Substitutional Cl on the O site (ClO) in a-Si33.33O66.67 (mean across sites, Fermi energy at the valence band edge, with molecular Cl2 and molecular O2 as reference states) was studied in HSE06 (remark: this method failed its lab check; a learned potential made the glass; HSE06 spreads holes too much in silica; the carrier often lies away from the defect), where its formation energy for q = 0 equals 5.47 eV.
P on Si's site in amorphous ZrSiO4 (mean over sites, Fermi level at the valence band's top, against black P and Si) was studied in r²SCAN (remark: the same calculation in HSE06 failed its lab check; a learned potential made the glass), where its formation energy for q = +1 equals -0.42 eV, its formation energy for q = 0 equals 3.48 eV and its formation energy for q = -1 equals 6.29 eV.
Substitutional Al on the Zr site (AlZr) in a-Zr33.33O66.67 (mean of the sampled sites, Fermi energy at the valence band edge, μ_Al from fcc Al, μ_Zr from ω-Zr) was studied in r²SCAN (remark: the same calculation in HSE06 failed its lab check; a learned potential made the glass), where its formation energy for q = 0 equals 4.33 eV and its formation energy for q = -1 equals 4.71 eV.